Simulation summary

Q: What does r2SCAN with HSE06 band edges give for interstitial O in SrSiO3 [P-1]?
A: The number of unpaired electrons in the +1 charge state is 1, the number of unpaired electrons in the 0 charge state is 0.00, the number of unpaired electrons in the -1 charge state is 1 and the number of unpaired electrons in the -2 charge state is 0.00.

Q: What does r2SCAN with HSE06 band edges give for V on Zn's site in Ag2ZnIn2S5 [Cm] (remark: further charges may be stable)?
A: The number of unpaired electrons in the +1 charge state is 2 and the number of unpaired electrons in the 0 charge state is 3.

Q: What does r2SCAN with HSE06 band edges give for Zn on the In site in spinel ZnIn₂O₄ [Fd-3m, No. 227]?
A: The number of unpaired electrons in the +1 charge state is 2, the number of unpaired electrons in the 0 charge state is 1 and the number of unpaired electrons in the -1 charge state is 0.00.

Q: What does r2SCAN+rVV10 with HSE06 band edges give for a vacant Cs site in CsCuS₄ [P2₁2₁2₁, No. 19] (remark: further charges may be stable)?
A: The number of unpaired electrons in the 0 charge state is 1 and the number of unpaired electrons in the -1 charge state is 0.00.

Task: estimate the r2SCAN with HSE06 band edges result for a substitutional C impurity at the O site in β-B₂O₃ [Cmc2₁, No. 36] (Wyckoff site 8b, x = 0.21, y = 0.13, z = 0.35) (remark: further charges may be stable).
Answer: number of unpaired electrons in the +4 charge state 0.00, number of unpaired electrons in the 0 charge state 0.00, number of unpaired electrons in the -1 charge state 1 and number of unpaired electrons in the -2 charge state 0.00

Task: estimate the r2SCAN with HSE06 band edges result for Al on Mg's site in Mg2(SeO3)F2 [Pnma].
Answer: number of unpaired electrons in the +1 charge state 0.00, number of unpaired electrons in the 0 charge state 1, number of unpaired electrons in the -1 charge state 0.00 and number of unpaired electrons in the -3 charge state 0.00

Q: What does r2SCAN with HSE06 band edges give for a substitutional Co impurity at the W site in delta-WO₃ (Wyckoff site 2i, x = 0.25, y = 0.53, z = 0.72)?
A: The number of unpaired electrons in the +2 charge state is 3, the number of unpaired electrons in the +1 charge state is 0.00, the number of unpaired electrons in the 0 charge state is 1 and the number of unpaired electrons in the -3 charge state is 0.00.

Q: What does r2SCAN with HSE06 band edges give for interstitial O in M-TbTaO₄?
A: The number of unpaired electrons in the +2 charge state is 0.00, the number of unpaired electrons in the +1 charge state is 1, the number of unpaired electrons in the 0 charge state is 0.00 and the number of unpaired electrons in the -2 charge state is 0.00.

Q: What does r2SCAN+rVV10 with HSE06 band edges give for Ge vacancy in GeSiS3 [P21/c] (remark: further charges may be stable)?
A: The number of unpaired electrons in the 0 charge state is 0.00, the number of unpaired electrons in the -1 charge state is 1 and the number of unpaired electrons in the -2 charge state is 0.00.

Q: What does r2SCAN with HSE06 band edges give for a substitutional Ce impurity at the Ge site in TlAlGeS₃ [P2₁/m, No. 11] (remark: further charges may be stable)?
A: The number of unpaired electrons in the +1 charge state is 1 and the number of unpaired electrons in the 0 charge state is 2.

Q: What does r2SCAN with HSE06 band edges give for a substitutional Mg impurity at the Y site in Y₂Mo₃O₁₂ [P-42₁m, No. 113]?
A: The number of unpaired electrons in the +1 charge state is 0.00, the number of unpaired electrons in the 0 charge state is 1 and the number of unpaired electrons in the -1 charge state is 0.00.

Q: What does r2SCAN with HSE06 band edges give for interstitial O in Ti3GeO8 [C222]?
A: The number of unpaired electrons in the +3 charge state is 1, the number of unpaired electrons in the +2 charge state is 0.00, the number of unpaired electrons in the 0 charge state is 0.00 and the number of unpaired electrons in the -2 charge state is 0.00.

Task: estimate the r2SCAN with HSE06 band edges result for P vacancy in Ga3AlP4 [I-42m] (remark: further charges may be stable).
Answer: number of unpaired electrons in the +3 charge state 0.00, number of unpaired electrons in the +1 charge state 0.00, number of unpaired electrons in the 0 charge state 1, number of unpaired electrons in the -1 charge state 0.00, number of unpaired electrons in the -2 charge state 1 and number of unpaired electrons in the -3 charge state 0.00

Task: estimate the r2SCAN with HSE06 band edges result for B on Al's site in wurtzite AlN [P63mc].
Answer: number of unpaired electrons in the +1 charge state 1 and number of unpaired electrons in the 0 charge state 0.00

Q: What does r2SCAN with HSE06 band edges give for a substitutional Li impurity at the Ca site in CaAg₂O₄ [I4₁/a, No. 88] (remark: further charges may be stable)?
A: The number of unpaired electrons in the 0 charge state is 1 and the number of unpaired electrons in the -1 charge state is 0.00.

Task: estimate the r2SCAN with HSE06 band edges result for a substitutional Cl impurity at the O site in Lu₂O₂(O₂) [C2/m, No. 12] (Wyckoff site 4i, x = 0.4, y = 0, z = 0.55).
Answer: number of unpaired electrons in the +1 charge state 0.00, number of unpaired electrons in the 0 charge state 1 and number of unpaired electrons in the -1 charge state 0.00

Task: estimate the r2SCAN+rVV10 with HSE06 band edges result for a substitutional Mn impurity at the Ge site in Tl₂GeSe₃ [P-1, No. 2].
Answer: number of unpaired electrons in the +1 charge state 2, number of unpaired electrons in the 0 charge state 3, number of unpaired electrons in the -1 charge state 4 and number of unpaired electrons in the -2 charge state 5

Q: What does r2SCAN with HSE06 band edges give for interstitial Ca in Ca3MgO4 [Cmmm] (remark: further charges may be stable)?
A: The number of unpaired electrons in the +2 charge state is 0.00, the number of unpaired electrons in the +1 charge state is 1 and the number of unpaired electrons in the 0 charge state is 0.00.

Task: estimate the r2SCAN with HSE06 band edges result for a substitutional Al impurity at the Ti site in Ruddlesden-Popper Sr₂TiO₄ (remark: further charges may be stable).
Answer: number of unpaired electrons in the 0 charge state 1 and number of unpaired electrons in the -1 charge state 0.00

Task: estimate the r2SCAN with HSE06 band edges result for a substitutional O impurity at the P site in SrAgP [P6₃/mmc, No. 194].
Answer: number of unpaired electrons in the +1 charge state 0.00, number of unpaired electrons in the 0 charge state 1 and number of unpaired electrons in the -1 charge state 0.00

Task: estimate the r2SCAN with HSE06 band edges result for a vacant O site in YOF [Pnma, No. 62].
Answer: number of unpaired electrons in the +2 charge state 0.00, number of unpaired electrons in the +1 charge state 1, number of unpaired electrons in the 0 charge state 0.00, number of unpaired electrons in the -1 charge state 1 and number of unpaired electrons in the -2 charge state 0.00

Q: What does r2SCAN with HSE06 band edges give for As vacancy in MgSiAsP [Cc]?
A: The number of unpaired electrons in the +3 charge state is 0.00, the number of unpaired electrons in the +2 charge state is 1, the number of unpaired electrons in the +1 charge state is 0.00, the number of unpaired electrons in the 0 charge state is 1 and the number of unpaired electrons in the -1 charge state is 0.00.

Task: estimate the r2SCAN with HSE06 band edges result for P on the Ga site in ordered GaAs₀.₈₇₅P₀.₁₂₅ [F-43m, No. 216] (16e site (0.13, 0.13, 0.13)) (remark: further charges may be stable).
Answer: number of unpaired electrons in the +2 charge state 0.00, number of unpaired electrons in the +1 charge state 1 and number of unpaired electrons in the 0 charge state 0.00

Q: What does r2SCAN with HSE06 band edges give for Cu at an interstitial site in Y₂(CN₂)₃ [C2/m, No. 12]?
A: The number of unpaired electrons in the +2 charge state is 1, the number of unpaired electrons in the +1 charge state is 0.00, the number of unpaired electrons in the 0 charge state is 1 and the number of unpaired electrons in the -1 charge state is 0.00.